Calculated properties

formula; symmetry; case; method; remark; result
melt-quenched amorphous Al0.75Si0.16Y0.09O0.807N0.516; -; -; r2SCAN+rVV10; a learned potential made the glass; "vibrational entropy at 300 K 1.59 k_B per atom; zero-point energy 92.6 meV/atom"
Y2RuAl; P4/mmm; -; PBEsol+DMFT; -; coefficient of the T-linear term in the electronic heat capacity 4.776 mJ/(mol K²)
YInS3; P2_1/m; -; r2SCAN+rVV10; -; "isochoric molar heat capacity at 50 K 36.0 J/(mol K); isochoric molar heat capacity at 100 K 71.5 J/(mol K); isochoric molar heat capacity at 200 K 104.0 J/(mol K); isochoric molar heat capacity at 298 K 114.5 J/(mol K); isochoric molar heat capacity at 600 K 122.0 J/(mol K); isochoric molar heat capacity at 1000 K 123.5 J/(mol K)"
CuGaSiSe4; I-4; -; r2SCAN; -; "vibrational entropy at 50 K 30.8 J/(mol K); vibrational entropy at 100 K 86.8 J/(mol K); vibrational entropy at 200 K 176.4 J/(mol K); vibrational entropy at 298 K 238.7 J/(mol K); vibrational entropy at 600 K 354.9 J/(mol K); vibrational entropy at 1000 K 443.1 J/(mol K)"
Li3Mn2NpS6; C2/m; -; r2SCAN; -; "energy above the hull (EAH) 11 meV/atom; E_coh 4.20 eV atom⁻¹; D(EF) 0.45 per eV per atom; unenhanced Sommerfeld coefficient γ 12.6 mJ/(mol K²); volumetric mass density 4.29 g/cm³; energy of formation including the spin-orbit interaction -1.420 eV atom⁻¹"
Mg15In4Sn; P4/mmm; -; r2SCAN; -; "energy above the hull (EAH) 12 meV/atom; E_coh 2.04 eV atom⁻¹; D(EF) 0.38 per eV per atom; unenhanced Sommerfeld coefficient γ 18.2 mJ/(mol K²); volumetric mass density 3.53 g/cm³; energy of formation including the spin-orbit interaction -0.117 eV atom⁻¹"
Ca2Pd2Pt2P3; I-4m2; -; r2SCAN; -; "energy above the hull (EAH) 0.0 meV/atom; E_coh 4.83 eV atom⁻¹; D(EF) 0.34 per eV per atom; unenhanced Sommerfeld coefficient γ 7.20 mJ/(mol K²); volumetric mass density 8.02 g/cm³; energy of formation including the spin-orbit interaction -1.047 eV atom⁻¹"
PdAs2; Pa-3; -; PET-OMAD-S (machine-learned potential); -; "coefficient of linear expansion at 300 K averaged over the three principal axes 9.714 ×10⁻⁶ K⁻¹; Grüneisen parameter at 300 K 1.609; CP(T = 300 K) 70.89 J/(mol K); S_298.15 92.73 J/(mol K)"
La3Fe2B2N3; I4/mmm; -; r2SCAN; -; "energy above the hull (EAH) 67 meV/atom; E_coh 5.80 eV atom⁻¹; D(EF) 0.27 per eV per atom; unenhanced Sommerfeld coefficient γ 6.2 mJ/(mol K²); volumetric mass density 6.82 g/cm³"
TiTaPd; P4/nmm; -; r2SCAN; -; "energy above the hull (EAH) 50 meV/atom; E_coh 5.90 eV atom⁻¹; D(EF) 0.73 per eV per atom; unenhanced Sommerfeld coefficient γ 5.13 mJ/(mol K²); volumetric mass density 11.37 g/cm³; energy of formation including the spin-orbit interaction -0.322 eV atom⁻¹"
MoAlO2; R-3m; at a pressure of 8 GPa; PBEsol+DMFT; -; coefficient of the T-linear term in the electronic heat capacity 3.008 mJ/(mol K²)
amorphous Zr51Mo49; -; -; r2SCAN; a learned potential made the glass; "vibrational entropy at 300 K 4.46 k_B per atom; zero-point energy 26.8 meV/atom"
SrNiZnGa; R3m; -; PBEsol+DMFT; -; coefficient of the T-linear term in the electronic heat capacity 5.920 mJ/(mol K²)
Sc3Ni20B6; Fm-3m; -; r2SCAN; -; "isochoric molar heat capacity at 50 K 81 J/(mol K); isochoric molar heat capacity at 100 K 296 J/(mol K); isochoric molar heat capacity at 200 K 528 J/(mol K); isochoric molar heat capacity at 298 K 618 J/(mol K); isochoric molar heat capacity at 600 K 693 J/(mol K); isochoric molar heat capacity at 1000 K 713 J/(mol K)"
Ga2AlN3; Imm2; -; r2SCAN; -; "isochoric molar heat capacity at 50 K 7.8 J/(mol K); isochoric molar heat capacity at 100 K 31.2 J/(mol K); isochoric molar heat capacity at 200 K 71.4 J/(mol K); isochoric molar heat capacity at 298 K 99.6 J/(mol K); isochoric molar heat capacity at 600 K 133.2 J/(mol K); isochoric molar heat capacity at 1000 K 143.4 J/(mol K)"
Pd4AuGaP; P4/mmm; -; r2SCAN; -; "energy above the hull (EAH) 28 meV/atom; E_coh 4.20 eV atom⁻¹; D(EF) 0.30 per eV per atom; unenhanced Sommerfeld coefficient γ 4.90 mJ/(mol K²); volumetric mass density 11.26 g/cm³; energy of formation including the spin-orbit interaction -0.482 eV atom⁻¹"
ZrCu4Ge2; P42/mnm; -; r2SCAN; -; "energy above the hull (EAH) 10 meV/atom; E_coh 4.43 eV atom⁻¹; D(EF) 0.35 per eV per atom; unenhanced Sommerfeld coefficient γ 5.74 mJ/(mol K²); volumetric mass density 8.22 g/cm³"
Hf3V3GeSi2; P-62m; -; PBEsol+DMFT; -; coefficient of the T-linear term in the electronic heat capacity 69.300 mJ/(mol K²)
Ca3MgZn; Cmcm; -; r2SCAN; -; "energy above the hull (EAH) 51 meV/atom; E_coh 1.98 eV atom⁻¹; D(EF) 0.80 per eV per atom; unenhanced Sommerfeld coefficient γ 9.45 mJ/(mol K²); volumetric mass density 2.27 g/cm³"
Sc2Ni2Se7; Fd-3m; -; PBEsol+DMFT; -; coefficient of the T-linear term in the electronic heat capacity 16.10 mJ/(mol K²)
La4Ir2Br; R-3m; -; r2SCAN+rVV10; -; "energy above the hull (EAH) 27 meV/atom; E_coh 5.83 eV atom⁻¹; D(EF) 0.59 per eV per atom; unenhanced Sommerfeld coefficient γ 9.73 mJ/(mol K²); volumetric mass density 7.66 g/cm³; energy of formation including the spin-orbit interaction -1.009 eV atom⁻¹"
W4Mo3; R-3m; -; PBEsol+DMFT; -; coefficient of the T-linear term in the electronic heat capacity 8.050 mJ/(mol K²)
TiV5C6; C2/m; -; r2SCAN; -; "energy above the hull (EAH) 60 meV/atom; E_coh 6.75 eV atom⁻¹; D(EF) 0.51 per eV per atom; unenhanced Sommerfeld coefficient γ 14.5 mJ/(mol K²); volumetric mass density 5.71 g/cm³"
Ca2PdPt; P4/mmm; -; r2SCAN; -; "energy above the hull (EAH) 30 meV/atom; E_coh 4.29 eV atom⁻¹; D(EF) 0.23 per eV per atom; unenhanced Sommerfeld coefficient γ 2.20 mJ/(mol K²); volumetric mass density 7.52 g/cm³; energy of formation including the spin-orbit interaction -0.771 eV atom⁻¹"